At the N12 level, AlB2-type vanadium diboride (P6/mmm) (uniaxially strained by +3% along [0001]) shows a frequency of the lowest Γ-point optical mode (negative values denote imaginary frequencies) of 480.2 cm^-1.